First-principles data

compound & space group & theory & F$_{vib}$ including zero-point energy at 50 K [meV atom⁻¹] & F$_{vib}$ including zero-point energy at 100 K [meV atom⁻¹] & F$_{vib}$ including zero-point energy at 200 K [meV atom⁻¹] & F$_{vib}$ including zero-point energy at 298 K [meV atom⁻¹] & F$_{vib}$ including zero-point energy at 600 K [meV atom⁻¹] & F$_{vib}$ including zero-point energy at 1000 K [meV atom⁻¹] \\
\hline
CoMn2O4 & I41/amd & r²SCAN+U & 67 & 66 & 59 & 44 & -37 & -199 \\